Simulation summary

Formula	Space group	Functional	Resistivity times mean free path along worst axis [×10⁻¹⁶ Ω m²]
orthorhombic MgScZr6	Amm2, #38	r²SCAN	30.4
orthorhombic CLa3Sb	Cmcm, #63	r²SCAN+rVV10	61.1
tetragonal Al9Ga2Zn	P4/mmm, #123	r²SCAN	6.73
orthorhombic Ge4Ir2Y	Pnma, #62	r²SCAN	79.4
trigonal H2PSU2	P-3m1, #164	r²SCAN	856
orthorhombic CrPt2Rh3	Cmmm, #65	r²SCAN	14.1
monoclinic PtS2Sc6Se3	C2/m, #12	r²SCAN	40.0
monoclinic La2RuZn	P2_1/m, #11	r²SCAN	25.8